Formula; Symmetry; Case; Functional; Result
monoclinic CaAgSbTe3; P21/m; substitutional F on the Te site, Wyckoff site 2e at 0.58, 0.25, 0.34, growth conditions giving the lowest defect formation energy; r2SCAN+rVV10 with HSE06 band edges; "formation energy with Fermi level at valence band top (charge +1) 1.05 eV; formation energy with Fermi level at valence band top (charge 0) 1.82 eV; formation energy with Fermi level at valence band top (charge -1) 2.18 eV; formation energy with Fermi level at valence band top (charge -2) 3.36 eV; formation energy with Fermi level at valence band top (charge -3) 3.39 eV"
rhombohedral Nb2GaC; R-3m; -; MS-PBEl; energy of formation -0.50 eV/atom